compound & space group & system & functional & remark & result \\
\hline
KNdS$_2$ (10$\bar{1}$4) (R$\bar{3}$m)/SrTiO$_3$ (100) (Pm$\bar{3}$m) heterojunction & - & - & r²SCAN+rVV10 with HSE06 band edges & 4f levels left out & valence band offset (film relative to the substrate) 1.47 eV; conduction band offset (film relative to the substrate) 1.21 eV \\
Ca3Ni2Si4 & C2/m & - & DFT (r2SCAN) & - & width of the hyperbolic region 0.56 eV; mean ε2 over 800–2500 nm (interband only, no Drude term) 21 \\
Ca2 H1 Na1 O9 Si3 & P$\bar{1}$, #2 & conduction electrons & HSE06 + SOC & - & thermopower at 900 K for a doping level of 1e+18 cm⁻³ -540 μV K⁻¹; thermopower at 900 K for a doping level of 1e+19 cm⁻³ -344 μV K⁻¹; thermopower at 900 K for a doping level of 1e+20 cm⁻³ -161 μV K⁻¹ \\
potassium hydride (KH) & Fm$\bar{3}$m, #225 & substitutional Na impurity at the K site (Na$_\text{K}$) & hybrid DFT (HSE06) & - & (0/2+) CTL above the VBM 1.64 eV; (0/2+) CTL below the CBM 2.86 eV \\
Au2Ge3 & P63/mmc & - & PET-OMAD-S (machine-learned potential) & without LO-TO splitting & highest phonon wavenumber at q = 0 (without LO–TO splitting) 173 cm⁻¹ \\
copper gold silicide (Cu$_6$AuSi) & P$\bar{6}$m2, #187 & - & DFT (r2SCAN) & - & density of states at the Fermi energy 0.29 per eV per atom \\
CaAgBi intermetallic & P6$_3$mc, #186 & interstitial Ag (Ag$_\text{i}$), in the growth limit that most favours this defect & r²SCAN+rVV10 with HSE06 band edges & - & defect formation energy of the +1 charge state for E$_F$ at the valence band edge 1.38 eV; defect formation energy of the 0 charge state for E$_F$ at the valence band edge 1.51 eV \\
Ir3Si7 & Im-3m & (211) surface, ending in half a plane of Si over 2 Si, from the bulk band edges & DFT (r2SCAN) & - & surface ionization potential 4.74 eV \\
MnFe3 & R-3m & +2.4% uniaxial strain along [0001] & DFT (PBEsol) & doubtful & E(ε) − E(0) 6.149 meV per atom \\
rhodium telluride (Rh$_3$Te$_2$) & P2$_1$/m, #11 & - & hybrid DFT (HSE06) & - & computed bandgap energy 0.00 eV \\
samarium cobalt gallium sulfide (Sm$_3$CoGaS$_7$) & P6$_3$, #173 & - & r²SCAN shifted to the HSE06 gap & 4f levels left out & computed onset energy in excess of the band gap E$_g$ 0.21 eV; optical absorption edge at 10 μm⁻¹ (direct transitions only) 3.43 eV; absorption coefficient at 589 nm from direct transitions 0.49 per μm; ideal solar cell efficiency for a 0.5 μm thick absorber with direct absorption only 18.1 % \\
MgPd$_3$Sn$_3$ intermetallic & R$\bar{3}$, #148 & - & DFT (r2SCAN) & - & ρλ product along the least favorable axis 21.9 ×10⁻¹⁶ Ω m² \\